DFT results

compound  symmetry  theory  remark  result
ordered MgSn0.5Ge0.5Se3  R3  SevenNet-l3i5 (machine-learned potential)  -  volume of the unit cell (hexagonal axes, 30 atoms) 730.9 Å³; volume per atom 24.36 Å³
Y2Ni8SiGe  Immm  PET-OMat-S (machine-learned potential)  -  volume of the unit cell 331.3 Å³; number of formula units Z 2; volume per atom 13.80 Å³
Ge2BiGaTe5  P3m1  LDA  -  volume of the unit cell 242.6 Å³; number of formula units Z 1; volume per atom 26.96 Å³
Ga4PAs3  P-4m2  PET-OMAD-S (machine-learned potential)  -  volume of the unit cell 176.2 Å³; number of atoms in the cell 8
Fe2AlB2  Cmmm  MACE-MPA-0 (machine-learned potential)  -  volume of the unit cell (10 atoms) 86.48 Å³; volume per atom 8.648 Å³
ordered AlTe0.25Se0.25S0.5  P3m1  PBEsol+D3(BJ)+SOC  -  volume of the unit cell (8 atoms) 184.4 Å³
SrPdCdGa2  P4/nmm  PET-OMat-S (machine-learned potential)  -  volume of the unit cell (10 atoms) 224.8 Å³
LiNi2AsP  Cmcm  PET-OMat-S (machine-learned potential)  -  volume of the unit cell (Z = 4) 285.7 Å³
Bi8Te3  R-3m  SCAN+rVV10  -  volume of the unit cell (hexagonal axes) 1125 Å³; number of atoms in the cell 33
Mg7ZnGe4  P-43m  PBEsol  -  volume of the unit cell 251.0 Å³; number of formula units Z 1
ScP2  P6/mmm  HSE03  -  volume of the unit cell 49.77 Å³; number of formula units Z 1
ordered Mg1.75Cd0.25Si  P-43m  r2SCAN  -  volume of the unit cell (12 atoms) 253.7 Å³
Hf2Se  P63/mmc  LAK  -  volume of the unit cell 128.7 Å³; number of formula units Z 2; volume per atom 21.45 Å³
SrAuSi3  I4mm  RPBE  -  volume of the unit cell (Z = 2) 202.2 Å³
TiV2NbO8  Pmmm  PBEsol  -  volume of the unit cell 124.7 Å³; number of formula units Z 1
TiNiCuAl  P-3m1  SevenNet-0 (machine-learned potential)  -  volume of the unit cell (Z = 2) 110.2 Å³
MnFeF5  P21/c  r²SCAN+U  -  volume of the unit cell (Z = 8) 731.9 Å³; volume per atom 13.07 Å³
LuScO3  R3m  r2SCAN  -  volume of the unit cell (hexagonal axes) 198.5 Å³; number of formula units Z 3
Nd3AgSiSe7  P63  r²SCAN+rVV10  -  volume of the unit cell 593.0 Å³; number of atoms in the cell 24; volume per atom 24.71 Å³
rutile CrO2  -  SOGGA  not the ground state  volume of the unit cell 55.42 Å³; number of formula units Z 2; volume per atom 9.237 Å³
Cs26Al2P6Te7  P-3  r2SCAN  -  volume of the unit cell (Z = 1) 1953 Å³
Pt2Si  Immm  HISS  -  volume of the unit cell (Z = 2) 84.86 Å³
full-Heusler ZrRu2Sn  -  r2SCAN  -  volume of the unit cell (Z = 4) 266.4 Å³
CoPdNi  P-3m1  PBEsol  -  volume of the unit cell (Z = 2) 71.98 Å³
Cu3Nb2O8  P-1  PBEsol  -  volume of the unit cell (13 atoms) 148.6 Å³; volume per atom 11.43 Å³
Cs6Tl2YTe4F23  P2/m  r²SCAN+rVV10  -  volume of the unit cell 802.4 Å³; number of atoms in the cell 36; volume per atom 22.29 Å³
CoPdNi2N  P4/mmm  MACE-MPA-0 (machine-learned potential)  not the ground state  volume of the unit cell 53.80 Å³; number of formula units Z 1
CsSrCl3  P4/mbm  PBEsol+D3  -  volume of the unit cell (Z = 2) 340.1 Å³
Al2NP  P-4m2  PBE+D3(BJ)  -  volume of the unit cell 58.69 Å³; number of formula units Z 1
pyrochlore Hg2Sb2O7  -  SCAN  -  volume of the unit cell (88 atoms) 1124 Å³
Mg6GaSi  Amm2  r2SCAN  -  volume of the unit cell 323.8 Å³; number of formula units Z 2; volume per atom 20.24 Å³
Heusler LuCu2In  -  RPBE  -  volume of the unit cell (16 atoms) 292.9 Å³; volume per atom 18.31 Å³